Computed values

formula; symmetry; theory; reflectance at 450 nm [%]; reflectance at 550 nm [%]; reflectance at 633 nm [%]; reflectance at 650 nm [%]
Ti3Pt2Ga; P4/mmm; r2SCAN; 51; 54; 57; 58
Sc2Ir5Ge; #55; r2SCAN; 57; 53; 51; 51